Simulation summary

* BaSrMgZn (F-43m, #216): r2SCAN meta-GGA CIE L* 82, CIELAB a* -7, b* coordinate in CIELAB colour space 7, C* 10
* Ba2SrSi6O12N2 (P-3, #147): r2SCAN meta-GGA electron effective mass m* 0.50 m0
* Sc3CoSn2 (Pnma, #62): r2SCAN meta-GGA Sc 3d PDOS at E_F (states/eV/Sc atom) 0.45, Co 3d PDOS at E_F (states/eV/Co atom) 0.54, Sn 5s PDOS at E_F (states/eV/Sn atom) 0.007, Sn 5p PDOS at E_F (states/eV/Sn atom) 0.17
* LuTaO4 (I4_1/a, #88), substitutional fluorine on the oxygen site (F_O), in the growth that favours it most: r2SCAN with HSE06 band edges defect formation energy ΔH_D,q (q = +1, E_F = E_V) -3.36 eV, defect formation energy ΔH_D,q (q = 0, E_F = E_V) 1.49 eV
* SrCaIr2Fe2Sn4 (C222): optB86b-vdW (remark: not the ground state) electronic density of states near the Fermi level (within about 0.2 eV) 1.081 states/eV per atom, spin polarization around the Fermi energy -44.56 %, highest spin magnetic moment among all atomic sites 2.334 Bohr magnetons
* YCuTeS (P21/c), Y on Cu's site, in the growth that favours it most: r2SCAN with HSE06 band edges (remark: further charges may be stable) defect formation energy ΔH_D,q (q = +2, E_F = E_V) 1.33 eV, defect formation energy ΔH_D,q (q = +1, E_F = E_V) 2.43 eV, defect formation energy ΔH_D,q (q = 0, E_F = E_V) 3.55 eV
* MgCd3Te4 (P-43m, #215), antisite cadmium on the magnesium sublattice (Cd_Mg), in the growth that favours it most: r2SCAN+rVV10 with HSE06 band edges defect formation energy ΔH_D,q (q = 0, E_F = E_V) -0.02 eV
* Hf2Pt9Bi (P4/mmm): r2SCAN meta-GGA interband part of Im ε(ω) at a photon energy of 3 eV 27, interband part of Im ε(ω) at a photon energy of 5 eV 9.7
* Mg3FeSi2O8 (Pmc2_1, #26): r2SCAN+U elastic stiffness constant C44 75.1 GPa, elastic stiffness constant C55 52.4 GPa, elastic stiffness constant C66 75.9 GPa
* InAlSe3 (Cmc2_1, #36): r2SCAN+rVV10 and r2SCAN wavenumber of the most intense infrared band 388 cm⁻¹, integrated molar absorption coefficient of the strongest IR band 427 km/mol, total integrated IR intensity 1472 km/mol, wavenumber of the highest-lying longitudinal polar phonon 420 cm⁻¹
* Sm2(CN2)3 (C2/m), (100) surface, ending in N over C, from the bulk band edges: r2SCAN meta-GGA (remark: 4f levels left out) surface EA 2.96 eV
* LiPtInO4 (Imma, #74): r2SCAN meta-GGA electron DOS mass m_de 0.65 m0, N_c at 300 K 1.3e+19 cm⁻³, energy separation to the next conduction band 0.67 eV, hole effective mass m_h* 2.0 m0, hole DOS effective mass 2.4 m0, N_v at 300 K 9.1e+19 cm⁻³
* La2Ni3AgGa4 (P-4m2, #115): r2SCAN meta-GGA mean Bader charge on lanthanum atoms 1.53 e, mean Bader charge on nickel atoms -0.63 e, mean Bader charge on silver atoms -0.57 e, mean Bader charge on gallium atoms -0.15 e
* Ti4WCo3 (P4/mmm, #123): r2SCAN meta-GGA frequency of the lowest Γ-point optical mode (negative values denote imaginary frequencies) 70.86 cm⁻¹
* Y3RhCu3 (C2/m): r2SCAN meta-GGA optical absorption per unit volume of a small spherical particle in water between 400 and 700 nm 20 μm²/μm³, optical absorption per unit volume of a small spherical particle in water between 700 and 1350 nm 6.0 μm²/μm³
* K2PdTe2 (Cmc2_1, #36): DFT (PBEsol) shear sound speed (polycrystalline) 1.221 km/s, Debye temperature from elastic constants 128.1 K